Calculated properties

r²SCAN+U run on MgNi2F6 (space group P-31m) finished: phonon contribution to the entropy (T = 50 K) = 7.2 J/(mol K), phonon contribution to the entropy (T = 100 K) = 36.9 J/(mol K), phonon contribution to the entropy (T = 200 K) = 115.2 J/(mol K), phonon contribution to the entropy (T = 298 K) = 182.7 J/(mol K), phonon contribution to the entropy (T = 600 K) = 324.0 J/(mol K), phonon contribution to the entropy (T = 1000 K) = 435.6 J/(mol K)
PBEsol+DMFT run on ZrTiNb2Ni4Si8 (space group I4mm) finished: Sommerfeld coefficient γ = 39.22 mJ/(mol K²)